Task: estimate the r2SCAN result for the (110) surface of Tm3Ni6Al2 (space group Im-3m) (ending in 2 Tm over 5 Ni).
Answer: WF 3.4 eV

Task: estimate the r2SCAN result for BaSr₂Sn₃O₉ (space group C2).
Answer: ΔEf -2.5 eV per atom

Task: estimate the r2SCAN+SOC result for the point defect Hg_Ga (3-fold site) in SrGa₆ (space group P4/mmm) (substituted fraction x = 1/24) (remark: doubtful: it includes the strain energy of another functional's geometry).
Answer: substitution energy 0.1 eV

Task: estimate the r2SCAN result for CaCTeO₅ (space group Pbca).
Answer: tellurium electric field gradient (Vzz) -58.8 ×10²¹ V/m² and asymmetry parameter η of the Te EFG tensor 0.48

Q: What does SOGGA give for a neutral Ar interstitial in BaZnGa2Al (space group I-4m2) (25-atom cell, from the pure elements) (remark: doubtful: it includes the strain energy of another functional's geometry)?
A: The formation energy E_f is 4.3 eV.

Q: What does HISS give for ScGa₄AlP₆ (space group P3m1) (remark: doubtful: the cell is unstable against strain in DFT)?
A: The isotropic shear modulus μ (Hill approximation) is 17.55 GPa, the VRH Young's modulus is 49.43 GPa, the elastic tensor component C11 is 160.1 GPa, the elastic tensor component C12 is 56.92 GPa, the elastic tensor component C13 is 47.45 GPa and the elastic tensor component C33 is 185.8 GPa.

Task: estimate the r2SCAN shifted to the HSE06 gap result for Al₂CrS₄ (space group I4̄).
Answer: ordinary refractive index at 589 nm 2.27 and refractive index along the c axis at 589 nm 2.22

Q: What does a dielectric-dependent hybrid with spin–orbit coupling give for the KNbO₃/BaₓPb₁₋ₓTiO₃ (x = 0.5) interface, strained to KTaO₃ (001) (remark: this method failed a lab check: barrier for electrons)?
A: The conduction band offset (Ba₀.₅Pb₀.₅TiO₃ relative to KNbO₃) is 0.356 eV.

Q: What does r2SCAN give for HfZrTa₂Si₂ (space group I4mm)?
A: The Fermi-level density of states is 0.40 per eV per atom.

Q: What does r2SCAN give for Ti₂Nb₃Fe₁₀Sn₅ (space group I4/mmm)?
A: The largest atomic magnetic moment is 2.17 μ_B, the magnetic polarization J is 0.00 T and the magnitude of the spin polarization at the Fermi level is 0.00 %.

Q: What does PBEsol+U give for Pd₂OF₃ (space group Pm) (remark: signs depend on the cell's orientation)?
A: The e11 is 0.09 C/m², the e12 is 0.15 C/m², the e13 is 0.21 C/m², the e15 is -0.02 C/m², the e24 is 0.02 C/m² and the e26 is -0.07 C/m².

Q: What does r2SCAN+rVV10 shifted to the HSE06 gap give for NaSn₃SbTe₅ (space group R3m)?
A: The ordinary refractive index at 589 nm is 5.09 and the refractive index along the c axis at 589 nm is 6.09.

Q: What does HSE06 with spin–orbit coupling give for electrons in B20 RuGe (space group P213)?
A: The Seebeck coefficient α for a doping density of 1e+18/cm³ at 600 K is 9 uV/K, the Seebeck coefficient α for a doping density of 1e+19/cm³ at 600 K is -315 uV/K, the Seebeck coefficient α for a doping density of 1e+20/cm³ at 600 K is -424 uV/K and the Seebeck coefficient α for a doping density of 1e+21/cm³ at 600 K is -232 uV/K.

Q: What does r2SCAN+U give for hübnerite (manganese(II) tungstate)?
A: The shear elastic modulus is 55 GPa and the elastic modulus (E) is 145 GPa.

Task: estimate the r2SCAN+rVV10 result for YMo₆Te₈ (space group R3̄).
Answer: Fermi-level DOS including spin-orbit effects 0.50 per eV per atom

Task: estimate the r2SCAN with HSE06 band edges result for the point defect Va_Zn in LaYZn₂As₂O₂ (space group P4mm) (under the most favorable growth conditions for the defect) (remark: further charges may be stable).
Answer: formation energy (EF = Eg/2) 0.10 eV